{"compound": "Sr4SbAsO", "space_group": "I4mm", "system": "300 K", "method": "r2SCAN+rVV10", "a-axis lattice thermal conductivity [W/m-K]": 2.3, "lattice thermal conductivity along the b axis [W/m-K]": 2.3, "c-axis lattice thermal conductivity [W/m-K]": 1.6}